[DFT (r2SCAN)] Ti6B (space group P-31m, #162): unit cell volume = 114.2 Å³, number of atoms in the cell = 7, volume per atom = 16.32 Å³
[PET-OMat-S (machine-learned potential)] PbLaFe2O6 (space group R32, #155): unit cell volume (hexagonal axes, 30 atoms) = 372.4 Å³, volume per atom = 12.41 Å³
[DFT (PBEsol)] MgZnPI (space group P3m1, #156): cell volume V (Z = 1) = 111.2 Å³
[DFT (r2SCAN)] NbCr2B2 (space group I4/mmm, #139): cell volume V (Z = 2) = 102.2 Å³
[DFT (r2SCAN)] Pd13S3 (space group Fd-3m): volume of the unit cell = 1900 Å³, number of atoms in the cell = 128
[DFT (r2SCAN)] L21 Mn2TiSi: volume of the unit cell = 190.1 Å³, number of formula units Z = 4
[r2SCAN+D3(BJ)] Po2As2Se (space group R-3m, #166): cell volume V (hexagonal axes) = 413.5 Å³, number of atoms in the cell = 15, volume per atom = 27.57 Å³
[PBE+D3] KAg2SbS3 (space group P-1, #2): unit cell volume = 669.2 Å³, number of atoms in the cell = 28, volume per atom = 23.90 Å³
[WC] KRhO2 (space group P63/mmc, #194): volume of the unit cell = 99.50 Å³, number of atoms in the cell = 8, volume per atom = 12.44 Å³
[r2SCAN+D4] YbCl2 (space group Pbca, #61): unit cell volume = 587.8 Å³, number of atoms in the cell = 24
[DFT (LDA)] BaAlSiH (space group Cm): unit cell volume = 158.6 Å³, number of formula units Z = 2, volume per atom = 19.83 Å³
[hybrid DFT (HSE06)] CdSc2ZrO (space group P4/mmm, #123): unit cell volume (Z = 1) = 87.36 Å³